Calculations on Rb2CuCl4 in Cmce with HSEsol yield a total magnetic moment of 1.00 μB per formula unit.

With r2SCAN, we obtain for Ca3CuNi2N3 in Cccm a total magnetic moment of 0.00 μB per formula unit.

Calculations on CuHgSBr in #51 with r2SCAN+D4 yield a total magnetic moment of 0.00 μB per formula unit.

With r2SCAN, we obtain for Ni6Si2B in #189 a total magnetic moment of 0.00 μB per formula unit.

With r2SCAN+rVV10, we obtain for CsI2F in #123 a total magnetic moment of 0.00 μB per formula unit.

With r2SCAN+U, we obtain for MnGeF6 in R-3 a total magnetic moment of 0.00 μB per formula unit.

With r2SCAN+rVV10, we obtain for Ho(TeO3)Cl in #62 (remark: 4f moments left out) a total magnetic moment of 0.00 μB per formula unit.

With PBE, we obtain for Cr2AlB2 MAB phase a total magnetic moment of 0.00 μB per formula unit.

With r2SCAN, we obtain for SrRhAl4Si2 in P4/mmm a total magnetic moment of 0.00 μB per formula unit.

Calculations on HfVSe2Te2 in Pm with PBE (remark: another spin order may be lower) yield a total magnetic moment of 1.39 μB per formula unit.

With r2SCAN+U, we obtain for KNpTaO6 in #74 a total magnetic moment of 0.00 μB per formula unit.

Calculations on CuCr2WO8 in Cmmm with r2SCAN+U yield a total magnetic moment of 3.0 μB per formula unit.

Calculations on Co2NbSn in #225 with r2SCAN yield a total magnetic moment of 2.99 μB per formula unit.

Calculations on Ir2B in #194 with r2SCAN yield a total magnetic moment of 0.00 μB per formula unit.

Calculations on RaMg(CO3)2 in #166 with r2SCAN yield a total magnetic moment of 0.00 μB per formula unit.

With PBE+U, we obtain for orthorhombic GdNiO3 a total magnetic moment of 8.0 μB per formula unit.

Calculations on Rb2VOCl4 in #99 with r2SCAN+U (remark: the magnetic order is undecided) yield a total magnetic moment of 1.00 μB per formula unit.

With r2SCAN, we obtain for Cu2Ag3 in #129 a total magnetic moment of 0.00 μB per formula unit.

With WC, we obtain for CoPtAl2 in #4 (remark: another spin order may be lower) a total magnetic moment of 0.51 μB per formula unit.

Calculations on HgCdAsBr in #51 with r2SCAN+rVV10 yield a total magnetic moment of 0.00 μB per formula unit.

Calculations on LiGaSiTe4 in #82 with HSE06 yield a total magnetic moment of 0.00 μB per formula unit.

Calculations on Sr2RuGeO6 in I4/m with r2SCAN (remark: another spin order may be lower) yield a total magnetic moment of 2.0 μB per formula unit.

With r2SCAN+rVV10, we obtain for Mn3RuGaSb5 in #156 a total magnetic moment of 0.00 μB per formula unit.

Calculations on PbAlRuO6 in P-31c with r2SCAN yield a total magnetic moment of 0.00 μB per formula unit.

Calculations on Ca3Co4Ga2 in #12 with HSE06 yield a total magnetic moment of 6.08 μB per formula unit.

Calculations on Fe4InAlB4 in #65 with AM05 (remark: not the ground state) yield a total magnetic moment of 5.16 μB per formula unit.

With r2SCAN, we obtain for Co3Be3BP2 in #189 a total magnetic moment of 0.00 μB per formula unit.

With r2SCAN, we obtain for Mg3Ga2Se6 in #146 a total magnetic moment of 0.00 μB per formula unit.

Calculations on β-SrBr2 with r2SCAN yield a total magnetic moment of 0.00 μB per formula unit.

Calculations on MnPt4Ni4 in I4/mmm with r2SCAN yield a total magnetic moment of 7.67 μB per formula unit.

Calculations on SrLaNb2O6 in Fm-3m with r2SCAN yield a total magnetic moment of 0.00 μB per formula unit.

Calculations on IrCo2Ag in #123 with LDA (VWN) (remark: another spin order may be lower) yield a total magnetic moment of 4.48 μB per formula unit.